First-principles data

In4S3 (indium sulfide) (Pnnm), temperature: 600, carriers: holes, doping: 19 | AMSET, without screening, in r²SCAN with spin-orbit coupling | μ_h (AMSET, 600 K): 19 cm2/V·s | p-type Seebeck coefficient S (10¹⁹ cm⁻³, 600 K, AMSET): 297 uV/K | peak thermoelectric power factor (PF) for holes calculated with AMSET at 600 K: 3.6 μW/(cm K²)
beta-GaS (P63/mmc) | AMSET without the carriers' screening of phonons (r²SCAN's bands fitted to HSE06's, with spin-orbit coupling) | μ_h (AMSET, 600 K): 24 cm2/V·s | peak thermoelectric power factor (PF) for holes calculated with AMSET at 600 K: 7.0 μW/(cm K²) | p-type Seebeck coefficient S (10¹⁹ cm⁻³, 600 K, AMSET): 363 uV/K | ZT_max (p-type, T = 600 K, κ_ph assumed): 0.34 | AMSET hole mobility along the second-best axis at 600 K: 7 cm2/V·s | polar optical phonon scattering rate of holes in the pure crystal at 600 K: 124.1 per ps
BeCdSi2As4 (I-4), temperature: 600, bands: hse06, carriers: holes, doping: 19 | AMSET without the carriers' screening of phonons (r²SCAN's bands fitted to HSE06's, without spin-orbit coupling) | μ_h (AMSET, 600 K): 112 cm2/V·s | AMSET hole mobility along the second-best axis at 600 K: 115 cm2/V·s | ratio of POP to total scattering rate for holes in the pristine crystal at T = 600 K: 85 % | polar optical phonon scattering rate of holes in the pure crystal at 600 K: 29.1 per ps | μ_h (p = 10¹⁹ cm⁻³, 600 K, AMSET): 65 cm2/V·s | AMSET electrical conductivity at 600 K for a hole concentration of 10¹⁹ cm⁻³: 104 S/cm